Computed values

* tetragonal RbKCa2As2 (No. 99): r2SCAN meta-GGA mass per unit volume 2.859 g/cm^3, average nearest-neighbour interatomic distance 3.109 Å, length of lattice vector a 5.134 Å, lattice parameter c 7.813 Å, avg. NN distance at the As site (4 neighbors) 2.960 Å
* trigonal AlSbSiO6 (No. 150): r2SCAN+rVV10 mass per unit volume 5.56 g/cm^3, signed distance to the hull of all other phases (positive above) 84 meV/atom, cohesive energy 5.69 eV atom⁻¹
* wolframite-type iron(II) tungstate: r2SCAN meta-GGA mass per unit volume 7.65 g/cm^3, signed distance to the hull of all other phases (positive above) -8 meV/atom, cohesive energy 6.05 eV atom⁻¹; vs experiment: density = 7.51 g/cm³ (ferberite, natural mineral)
* tetragonal CaCoN (No. 131): r2SCAN meta-GGA mass per unit volume 4.20 g/cm^3, signed distance to the hull of all other phases (positive above) -21 meV/atom, cohesive energy 4.58 eV atom⁻¹